DFT results

compound & symmetry & theory & states at the Fermi level [per eV per atom] \\
\hline
SrPdN & P4$_2$/mmc, no. 131 & DFT-r2SCAN & 0.40 \\
Sr2Au2Ge3 & Cmcm & DFT-r2SCAN & 0.28 \\
ZrPtAl & P$\bar{6}$2c, no. 190 & DFT-r2SCAN & 0.64 \\
Pd$_7$PtAu$_4$ & P$\bar{1}$, no. 2 & DFT-r2SCAN & 1.10 \\
La$_3$Pd$_3$Cu$_2$ & Cmcm, no. 63 & DFT-r2SCAN & 0.54 \\
Zr$_5$O$_2$ & C2/c, no. 15 & DFT-r2SCAN & 0.34 \\
Ti$_7$GaN$_2$ & Fm$\bar{3}$m, no. 225 & DFT-r2SCAN & 0.74 \\
HoCoC$_2$ & Amm2, no. 38 & DFT-r2SCAN & 0.35 \\
MnGeSe$_3$ & R$\bar{3}$, no. 148 & r2SCAN+rVV10 & 0.41 \\
Ca$_3$Rh$_2$Cu & P4/mmm, no. 123 & DFT-r2SCAN & 0.40 \\
Pr$_7$C$_3$Br$_{10}$ & P$\bar{1}$, no. 2 & r2SCAN+rVV10 & 0.14 \\
Sc$_7$Ga$_3$N$_2$ & Cmmm, no. 65 & DFT-r2SCAN & 0.41 \\
Y$_3$Mg$_3$Rh$_2$Pt & P$\bar{6}$2m, no. 189 & DFT-r2SCAN & 0.65 \\
BaCoSi$_2$ & Pmmn, no. 59 & DFT-r2SCAN & 0.59 \\
IrCuGa$_3$ & C2/m, no. 12 & DFT-r2SCAN & 0.24 \\
Pt$_3$Bi$_4$Te$_2$ & P31m, no. 157 & r2SCAN+rVV10 & 0.38 \\
Fe$_2$CoAuN & P4/mmm, no. 123 & DFT-r2SCAN & 0.68 \\
YSn3Se6 & P21/m & r2SCAN+rVV10 & 0.28 \\
TiPt$_3$Zn$_2$ & P4/mmm, no. 123 & DFT-r2SCAN & 0.36 \\
BaPdAgIn & R3m, no. 160 & DFT-r2SCAN & 0.52 \\
Ca$_3$Co$_2$Ga$_7$ & Cmmm, no. 65 & DFT-r2SCAN & 0.35 \\
YRuRh2C & P4/mmm & DFT-r2SCAN & 0.68 \\
CaNiSb & Pnma, no. 62 & DFT-r2SCAN & 0.54 \\
Rh5B4 & P63/mmc & DFT-r2SCAN & 0.43 \\
CePuAs$_2$ & P4/mmm, no. 123 & r2SCAN+rVV10 & 0.75 \\
NiTeSe & Pmn21 & DFT-r2SCAN & 0.073 \\
Ba$_2$Ga$_3$Al & Cm, no. 8 & DFT-r2SCAN & 0.13 \\
LaScRu & P4/nmm, no. 129 & DFT-r2SCAN & 0.68 \\
Sr$_2$MgAg$_3$Ge$_4$ & P$\bar{4}$m2, no. 115 & DFT-r2SCAN & 0.37 \\
TbRh2Si2 & I4/mmm & DFT-r2SCAN & 0.43 \\
Sc$_5$Co$_2$Ga & I4/mcm, no. 140 & DFT-r2SCAN & 0.78 \\
orthorhombic Sn6Fe6Er & Cmcm & DFT-r2SCAN & 0.39 \\